{"formula": "HfSe2", "sg": "Pca21", "xc": "PET-OMat-S (machine-learned potential)", "cell volume V (Z = 4) [Å³]": 278.1}
{"formula": "Y-Ni-In compound YNi₂In₄", "sg": "I4/mmm", "xc": "WC", "unit cell volume [Å³]": 269.7, "number of atoms in the cell": 14, "volume per atom [Å³]": 19.26}